{"compound": "In6As2PSb3", "space_group": "C2/m", "method": "HSE06", "volume of the conventional unit cell [Å³]": 599.9, "number of atoms in the cell": 24}
{"compound": "LaTaON2", "space_group": "C2", "method": "r2SCAN", "volume of the conventional unit cell [Å³]": 265.8, "number of formula units Z": 4}
{"compound": "Sr2Au3Sn5", "space_group": "Cmc21", "method": "r2SCAN+rVV10", "volume of the conventional unit cell (40 atoms) [Å³]": 996.8}
{"compound": "AlGa2NO7", "space_group": "Cm", "method": "SevenNet-0 (machine-learned potential)", "volume of the conventional unit cell (22 atoms) [Å³]": 252.7}
{"compound": "Hf5CoSn3", "space_group": "P63/mcm", "method": "PET-OMat-S (machine-learned potential)", "volume of the conventional unit cell [Å³]": 370.2, "number of formula units Z": 2, "volume per atom [Å³]": 20.57}
{"compound": "NaFeO(SeO3)", "space_group": "P212121", "method": "r2SCAN+U+rVV10", "volume of the conventional unit cell [Å³]": 354.5, "number of atoms in the cell": 28}
{"compound": "CrCdAlF6", "space_group": "P312", "method": "HSE06", "volume of the conventional unit cell (Z = 1) [Å³]": 147.6}
{"compound": "Pt3Ag5", "space_group": "R-3m", "method": "r2SCAN", "volume of the conventional unit cell (hexagonal axes, Z = 3) [Å³]": 391.0}
{"compound": "ZrTe", "space_group": "P-6m2", "method": "r2SCAN", "volume of the conventional unit cell [Å³]": 48.52, "number of atoms in the cell": 2, "volume per atom [Å³]": 24.26}
{"compound": "SnSi3", "space_group": "R3m", "method": "PBEsol", "volume of the conventional unit cell (hexagonal axes) [Å³]": 279.8, "number of formula units Z": 3, "volume per atom [Å³]": 23.32}
{"compound": "NbPd", "space_group": "Pmma", "method": "LDA", "volume of the conventional unit cell [Å³]": 61.56, "number of formula units Z": 2}
{"compound": "L12 Ni3Sn", "method": "r2SCAN", "volume of the conventional unit cell [Å³]": 50.30, "number of formula units Z": 1, "volume per atom [Å³]": 12.58}
{"compound": "Cs2NiF5", "space_group": "P4/mmm", "method": "LDA+U", "volume of the conventional unit cell [Å³]": 150.8, "number of formula units Z": 1}
{"compound": "Li3GdAs2", "space_group": "P-3m1", "method": "r2SCAN", "volume of the conventional unit cell [Å³]": 106.5, "number of formula units Z": 1}
{"compound": "Y2TlTe", "space_group": "Cmcm", "method": "r2SCAN+rVV10", "volume of the conventional unit cell [Å³]": 453.9, "number of formula units Z": 4, "volume per atom [Å³]": 28.37}
{"compound": "CoNi2Sn6", "space_group": "Immm", "method": "PBEsol", "volume of the conventional unit cell [Å³]": 351.0, "number of atoms in the cell": 18}
{"compound": "La2Ge2Se", "space_group": "R-3m", "method": "LDA", "volume of the conventional unit cell (hexagonal axes) [Å³]": 367.9, "number of atoms in the cell": 15}
{"compound": "Y4GaCTe", "space_group": "Cmcm", "method": "r2SCAN", "volume of the conventional unit cell [Å³]": 699.4, "number of atoms in the cell": 28}
{"compound": "alpha-cesium antimony chloride", "space_group": "P321", "method": "vdW-DF-cx", "volume of the conventional unit cell [Å³]": 457.4, "number of atoms in the cell": 14, "volume per atom [Å³]": 32.67}
{"compound": "V5Ir", "space_group": "Cmmm", "method": "PBEsol", "volume of the conventional unit cell [Å³]": 156.0, "number of atoms in the cell": 12}
{"compound": "YCdNS", "space_group": "R-3m", "method": "HSE06+D3(BJ)", "volume of the conventional unit cell (hexagonal axes) [Å³]": 446.1, "number of formula units Z": 6}
{"compound": "InB3N3P", "space_group": "Pmm2", "method": "r2SCAN+D3(BJ)", "volume of the conventional unit cell [Å³]": 98.97, "number of formula units Z": 1}
{"compound": "Cs3NaMo2O8", "space_group": "P-3m1", "method": "PBEsol", "volume of the conventional unit cell [Å³]": 280.5, "number of atoms in the cell": 14}
{"compound": "HfGeO4 (hafnium germanate)", "space_group": "P2/c", "method": "PBEsol", "volume of the conventional unit cell [Å³]": 146.9, "number of atoms in the cell": 12, "volume per atom [Å³]": 12.24}